Computed values

Task: estimate the DFT (r2SCAN) result for CuLuMg3S5 [No. 44].
Answer: ρ 4.27 g/cm3 and cohesive energy 4.36 eV atom⁻¹